EuCuO2 (R-3m) by SevenNet-l3i5 (machine-learned potential) → conventional cell volume (hexagonal axes, Z = 3) 204.1 Å³
monoclinic HfCoNi2Si4 (No. 6) by PET-OMAD-S (machine-learned potential) → unit cell volume (8 atoms) 103.5 Å³, volume per atom 12.93 Å³
tetragonal Sc2InN3 (No. 123) by GGA-PBEsol → unit cell volume (12 atoms) 139.8 Å³, volume per atom 11.65 Å³
orthorhombic Ta3Nb (No. 65) by GGA-PBE → volume of the conventional unit cell (8 atoms) 146.1 Å³
triclinic InGaB2Sb4 (No. 1) by r2SCAN meta-GGA → unit-cell volume 590.2 Å³, number of formula units Z 3
BaYCu10 (Pmmm) by r2SCAN meta-GGA → unit cell volume 186.8 Å³, number of formula units Z 1
orthorhombic Sc5Sb (No. 65) by MACE-MPA-0 (machine-learned potential) → volume of the unit cell (Z = 2) 280.6 Å³
tetragonal MgTaGe (No. 129) by r2SCAN+SOC → unit cell volume (6 atoms) 111.4 Å³
tetragonal NbIr8 (No. 139) by GGA-PBEsol → volume of the unit cell (Z = 2) 258.0 Å³
W (Im-3m) by GGA-PBEsol → unit cell volume 31.35 Å³, number of atoms in the cell 2, volume per atom 15.67 Å³
monoclinic Cu2ZnGeSeS3 (No. 8) by r2SCAN meta-GGA → unit cell volume 308.5 Å³, number of formula units Z 2
anti-ThCr2Si2-type La2BiO2 by SevenNet-l3i5 (machine-learned potential) → conventional cell volume 239.0 Å³, number of formula units Z 2, volume per atom 23.90 Å³
L12 NbRu3 (Pm-3m) by GAM → unit cell volume 58.83 Å³, number of atoms in the cell 4, volume per atom 14.71 Å³
wurtzite InP by GGA-PBE → unit-cell volume (Z = 2) 105.7 Å³
orthorhombic Ti4AlSiN2 (No. 38) by r2SCAN meta-GGA → volume of the conventional unit cell 199.5 Å³, number of formula units Z 2
cubic TiS2 by GFN1-xTB (tight binding) → unit cell volume 901.7 Å³, number of atoms in the cell 48, volume per atom 18.79 Å³
tetragonal NaBa2Nb3O10 (No. 119) by r2SCAN meta-GGA → unit-cell volume (Z = 2) 475.8 Å³
trigonal InPO4 (No. 152) by r2SCAN meta-GGA → cell volume 247.3 Å³, number of atoms in the cell 18, volume per atom 13.74 Å³
orthorhombic NbMo4 (No. 69) by r2SCAN meta-GGA → cell volume V (Z = 4) 321.5 Å³, volume per atom 16.08 Å³
tetragonal YRu2Si2 (No. 139) by r2SCAN meta-GGA → unit cell volume 165.5 Å³, number of formula units Z 2
As2Te2Se (R3m) by r2SCAN+D4 → conventional cell volume (hexagonal axes, Z = 3) 396.8 Å³
tetragonal Cs2GeF6 (No. 136) by r2SCAN+rVV10 → unit-cell volume (Z = 2) 464.9 Å³
BiVO4 (P4/nbm) by r2SCAN+rVV10 → cell volume 149.6 Å³, number of formula units Z 2
monoclinic Ta5NbN6 (No. 8) by PET-OMat-S (machine-learned potential) → conventional cell volume (Z = 2) 278.4 Å³
MgCdZn4S6 (Cm) by GGA-PBEsol → unit cell volume 494.8 Å³, number of atoms in the cell 24
tetragonal LiInO2 (No. 123) by rev-vdW-DF2 → unit-cell volume 41.69 Å³, number of formula units Z 1
tetragonal Na4RuO4 (No. 87) by r2SCAN meta-GGA → cell volume (18 atoms) 245.3 Å³, volume per atom 13.63 Å³
trigonal InAl2Sb3 (No. 156) by PET-OMAD-S+D3(BJ) (machine-learned potential) → conventional cell volume (6 atoms) 178.8 Å³, volume per atom 29.81 Å³
Au2In2SnSb (R3m) by optB86b-vdW → conventional cell volume (hexagonal axes, 18 atoms) 451.1 Å³
Zr5MoSi4 (P4/m) by GGA-PBEsol → cell volume 174.8 Å³, number of atoms in the cell 10
hexagonal Zr3IrZnNiAl3 (No. 174) by HSE06 hybrid DFT → unit cell volume 151.3 Å³, number of atoms in the cell 9, volume per atom 16.81 Å³
monoclinic RaSrAs6 (No. 8) by r2SCAN+rVV10 → volume of the conventional unit cell 434.9 Å³, number of formula units Z 2